DFT results

1. Ba3NbO6 in P1: r2SCAN shifted to the HSE06 gap 589 nm refractive index for polarization 57° off the c-axis 2.03, 589 nm refractive index for polarization 34° off the c-axis 2.04, refractive index at 589 nm for light polarized at 26° to b 2.43
2. VRh3 in Pm-3m, -1.5% uniaxial strain along [111]: HSE12 lowest zone-center optical phonon frequency (negative if imaginary) 120.5 cm⁻¹
3. amorphous silicon aluminum boron titanium oxide (Al/(Si+Al+B+Ti) = 0.25, B/(Si+Al+B+Ti) = 0.14, Ti/(Si+Al+B+Ti) = 0.07): r2SCAN with HSE06's shift (remark: a learned potential made the glass) calculated Tauc gap 4.626 eV, refractive index at 633 nm 1.547
4. C15 LaRu2, (111) face, terminated by half a layer of Ru over La: DFT (r2SCAN) surface energy σ 1.24 J m-2
5. CeFe2Al10 in Cmcm: DFT (r2SCAN) relative change in magnetic moment per unit volumetric strain, (dM/M)/(dV/V) 6.52, hydrostatic bulk modulus 96.1 GPa
6. SnIrI5 in P21, (001) face: DFT (r2SCAN) surface energy σ 0.03 J m-2
7. ZrNb3Ga2C2 in P3m1: DFT (r2SCAN) imaginary part of the dielectric constant due to interband transitions at 0.5 eV 44, imaginary part of the dielectric constant due to interband transitions at 0.75 eV 31, imaginary part of the dielectric constant due to interband transitions at 1 eV 31, imaginary part of the dielectric constant due to interband transitions at 1.25 eV 26, imaginary part of the dielectric constant due to interband transitions at 1.5 eV 22, imaginary part of the dielectric constant due to interband transitions at 2 eV 18
8. La4P3 in R-3m: r2SCAN+rVV10 ΔHf -1.53 eV per atom
9. Ba1.75Sr0.25SiO4 in Pnma, random alloy: hybrid DFT (HSE06) band gap from the valence band maximum to the conduction band edge near k = (0, 0.22, 0.18) 6.80 eV
10. SrGaH5 in F-43m, constrained to the BaGaH5 lattice: hybrid DFT (HSE06) mean NN distance 1.968 Å, average distance from the Sr site to its 16 nearest neighbors 2.916 Å
11. Y2RhIn3 in Pmm2: DFT (r2SCAN) absorption cross section per unit volume of a small sphere in water from 400 to 700 nm 18 μm²/μm³, absorption cross section per unit volume of a small sphere in water from 700 to 1350 nm 5.2 μm²/μm³
12. SrRhTeO6 in P-31c: DFT (r2SCAN) (remark: without LO-TO splitting) ω_max(Γ) 700 cm⁻¹
13. cubic InP in F-43m, indium vacancy (V_In) diffusion, ion charge: 3, path: the easiest: r2SCAN+rVV10 on a learned potential's paths migration energy ΔEm 1.64 eV
14. BaAcSbTe in R3m, 121Sb Mössbauer spectrum: r2SCAN+rVV10 chemical isomer shift of antimony with respect to InSb 1.19 mm/s, Sb Mössbauer quadrupole coupling constant e²qQ -1.05 mm/s, electric field gradient Vzz at Sb 2.40 ×10²¹ V/m², ηQ(Sb) 0.00
15. CoBiSe in Pmn21: hybrid DFT (HSE06) ΔHf -0.15 eV per atom
16. Ba3FeSbO7 in Cmcm: r2SCAN+U bulk elastic modulus 119 GPa